Computed values

1. Cs2NaInF6 (Fm-3m): revPBE0 cell volume 759.5 Å³, number of formula units Z 4
2. diamond cubic tin: revPBE+D3 cell volume (8 atoms) 281.4 Å³, volume per atom 35.18 Å³
3. Au7Al3 (C2/m): HSE06 hybrid DFT cell volume (Z = 2) 340.9 Å³
4. Hf3TiZn2 (P4mm): r2SCAN meta-GGA cell volume 112.0 Å³, number of formula units Z 1
5. SnGe5P6 (Cm): rVV10 cell volume (24 atoms) 563.4 Å³
6. Ta3W (Immm): vdW-DF-C09 cell volume (Z = 2) 137.4 Å³, volume per atom 17.18 Å³
7. Ir2P2TeS (P2_1): DFT (PBEsol) cell volume (12 atoms) 200.0 Å³
8. Li3Pd4 (R-3): r2SCAN+rVV10 cell volume (hexagonal axes, Z = 6) 554.4 Å³, volume per atom 13.20 Å³
9. Sc2Sb (P4/nmm): r2SCAN meta-GGA cell volume 139.4 Å³, number of atoms in the cell 6, volume per atom 23.24 Å³
10. PbLa7GaAl7O24 (P1): r2SCANh cell volume 876.0 Å³, number of atoms in the cell 80, volume per atom 10.95 Å³
11. HfSeH2 (R3m): DFT-LDA cell volume (hexagonal axes, 12 atoms) 136.1 Å³, volume per atom 11.34 Å³
12. ZrTi3Si3Ge (Pm): MACE-MPA-0 (machine-learned potential) cell volume 126.9 Å³, number of atoms in the cell 8